Task: estimate the r²SCAN result for NH4At (space group Imm2).
Answer: lowest ω_opt(Γ) (< 0 if imaginary) -112.1 1/cm, average high-frequency dielectric constant 3.085 and long-wavelength refractive index n∞ averaged over polarisation directions 1.756

Q: What does r2SCAN+rVV10 give for the (102) surface of Ga2SiTe (space group I-42d)?
A: The surface energy σ is 0.85 J m-2.

Q: What does r2SCAN+rVV10 give for a-SnSiInOx (Sn:Si:In = 55:28:17) (remark: a learned potential made the glass)?
A: The amorphous limit of thermal conductivity (Cahill–Pohl) at room temperature is 0.94 W/m·K, the Cahill–Pohl κ_min in the high-temperature limit is 1.1 W/m·K, the longitudinal sound velocity is 5.01 km s⁻¹ and the transverse speed of sound is 2.68 km s⁻¹.

Task: estimate the r²SCAN result for Mg3Ni2Sn3 (space group Cmcm).
Answer: N(EF) including spin-orbit coupling 0.41 per eV per atom

Q: What does r2SCAN+rVV10 give for NbTe5 (space group Cmcm)?
A: The atomic volume is 32.2 Å³ per atom.

Task: estimate the DD-r2SCANH result for BeZn4Se2Te3 (space group Cm).
Answer: theoretical bandgap 2.47 eV

Q: What does r²SCAN give for Cs2F5HgRb (space group Immm)?
A: The ΔEf is -2.46 eV atom⁻¹.

Task: estimate the r²SCAN result for AuGeZr (space group P-6m2).
Answer: crystal density 10.89 g/cm³, average nearest-neighbor distance 2.691 Å, a-axis lattice constant 4.409 Å, unit cell dimension c 6.535 Å and average of the 3 shortest interatomic distances from the Ge site 2.559 Å

Q: What does r²SCAN give for Al4CdIn2La (space group P4/mmm) (+3% uniaxial strain along [110])?
A: The strain averaged over the two transverse directions is -1.073 %.

Task: estimate the r²SCAN result for ClNd3O8Si2 (space group C2/c).
Answer: VB1–VB2 splitting 0.02 eV

Task: estimate the r²SCAN result for Cu4FeS4 (space group I-42m).
Answer: Js 0.31 T and spin polarisation at the Fermi level 100 %

Q: What does r²SCAN give for GaTaO4 (gallium tantalate) (space group Pbcn)?
A: The Ta NQCC (absolute value) is 664 MHz and the maximum tantalum nuclear quadrupole resonance (NQR) frequency is 137 MHz.

Task: estimate the r2SCAN+U+rVV10 result for Br8Na6V (space group Fm-3m).
Answer: average Na Bader charge 0.87 e, average V Bader charge 1.36 e and average Br Bader charge -0.82 e

Task: estimate the r²SCAN result for Cr4Ir2Rh3 (space group C2/m).
Answer: theoretical bandgap 0.00 eV

As measured, Au on Ga2O3 (β) has a Schottky barrier for electrons of 1.71 eV (single crystal, (010) face, 300 K, inhomogeneous barrier, methods disagree, internal photoemission).
Q: What does r2SCAN+rVV10 with HSE06 band edges give for Au(111) on Ga2O3(100) (β-gallia structure)?
A: The Schottky barrier to the conduction band is 1.09 eV.

Task: estimate the PET-OMat-S (machine-learned potential) result for Ga2Al2N3Sb (space group Cmm2).
Answer: lowest ω_opt(Γ) (< 0 if imaginary) 113.5 1/cm

Task: estimate the HSE06 + spin-orbit coupling result for Ga2Ir (space group Cmcm).
Answer: undoped Seebeck coefficient α at room temperature (scattering rate ∝ DOS) 1 μV/K, undoped Seebeck coefficient α at 600 K (scattering rate ∝ DOS) 4 μV/K and undoped Seebeck coefficient α at 900 K (scattering rate ∝ DOS) 7 μV/K

Q: What does r²SCAN give for the (001) surface of FePt2Cu (space group P4/mmm) (ending in half a plane of FeCu over 2 Pt)?
A: The on-site magnetic moment μ of the outermost Fe atoms is 3.50 Bohr magnetons.

Task: estimate the r²SCAN result for diffusion of gallium-site boron via gallium vacancies in zincblende gallium(III) arsenide (space group F-43m) (3- charge state).
Answer: three-dimensional migration energy 2.94 eV and highest TS energy among impurity hops 2.94 eV

Task: estimate the r²SCAN result for 27R-silicon carbide (space group R3m) (at 300 K).
Answer: median mean free path of heat-carrying phonons 660 nm, median group velocity of heat-carrying phonons 7.0 km s⁻¹ and median τ of heat-carrying phonons 94 ps

Q: What does r²SCAN give for Al2Ga3In2P7 (space group R3m)?
A: The atomic volume is 21.9 Å³ per atom.

Q: What does r2SCAN+rVV10 give for RuSe4Ta (space group Pmn21)?
A: The electronic DOS at the Fermi energy is 0.23 per eV per atom.

Q: What does rVV10 give for a neutral selenium vacancy (Vac_{Se}) (site 3 of 3) in S5Se3VW3 (space group P3m1) (36-atom cell, from the pure elements)?
A: The formation enthalpy is 2.38 eV.

Q: What does r2SCAN with HSE06 band edges give for MnAlGe/6H-SiC(0001) (remark: this method failed its lab check)?
A: The Schottky barrier to the valence band is 2.02 eV.

Task: estimate the r2SCAN+U result for CoCrO4 (cobalt(II) chromate) (space group Cmcm) (at 300 K).
Answer: lattice contribution to the thermal conductivity along a within one grain of size 100 nm 7.3 W/m·K, lattice thermal conductivity along the b axis within a single 100 nm grain 4.8 W/m·K and c-axis lattice thermal conductivity of a single 100 nm grain 5.4 W/m·K

Q: What does r²SCAN give for full-Heusler Ga2IrLi?
A: The average QTAIM atomic volume of Li is 3.1 Å^3, the average QTAIM atomic volume of Ir is 23.7 Å^3 and the average QTAIM atomic volume of Ga is 14.0 Å^3.

Q: What does r²SCAN give for RhTiZn2 (space group Pmmn) (remark: metallic, and in good metals electrons carry most of the heat)?
A: The Pugh's ductility index (B/G) is 2.45, the longitudinal elastic wave velocity (vl) is 5.37 km s⁻¹, the transverse acoustic velocity is 2.76 km s⁻¹, the average sound velocity is 3.09 km s⁻¹, the Debye characteristic temperature is 380 K and the κph,min is 1.0 W/m·K.

Task: estimate the r2SCAN with HSE06 band edges result for Zn on Ag's site in Ag2ZnSiS4 (space group Pc) (site 2a at 0.23 0.32 0.75, in the growth that favours it most).
Answer: E_form (EF at midgap) 0.69 eV

Q: What does r²SCAN give for a neutral lanthanum vacancy (V_{La}) in LaRh3Si2 (space group Imma) (La-rich)?
A: The formation energy before relaxation is 4.53 eV and the total magnetic moment change ΔM is 0.0 Bohr magnetons.

Measurements on ZrSiO4 (I41/amd) find a bulk modulus of 223.9 GPa (zircon, 298 K, adiabatic).
Task: estimate the LDA result for zircon (ZrSiO4).
Answer: bulk modulus B0 236 GPa

Q: What does r²SCAN give for Cr3Mg2S8Ti (space group R-3m)?
A: The crystal density is 3.15 g/cm³, the energy relative to the most stable decomposition products is 27 meV atom⁻¹ and the atomisation energy per atom is 4.34 eV atom⁻¹.

Task: estimate the LDA result for C4H12Br4FeAs (space group F-43m) (+4.5% shear strain between [001] and [110]).
Answer: maximum spin magnetic moment on a single atom 3.547 Bohr magnetons